First-principles data

According to band alignment (HSE06, as a correction to r2SCAN+U+rVV10), NbMoO4 (010) in No. 65 has a conduction-band discontinuity with respect to GaAs (HSE06 hybrid functional, lowest-energy surface) of -0.50 eV, a HSE06 hole injection barrier from GaAs at the lowest-energy surface of -0.08 eV and a lowest carrier injection barrier from GaAs calculated with the HSE06 hybrid functional of -0.50 eV.